| Compound | Symmetry | Method | Static second-harmonic d coefficient for like polarizations in the most favorable direction [pm/V] | Powder d_eff in the static limit [pm/V] |
|---|---|---|---|---|
| 4H-ZnSe | P6₃mc, hexagonal | r2SCAN, static, by perturbation theory | 25.18 | 13.01 |
| Al₇BN₈ | Cm, monoclinic | r2SCAN, static, by perturbation theory | 3.30 | 1.39 |